Simulation summary

Formula  Symmetry  Method  Volume of the unit cell [Å³]  Number of atoms in the cell
thallium silver plutonium telluride TlAgPuTe3  Cmcm  r2SCAN+rVV10  751.7  24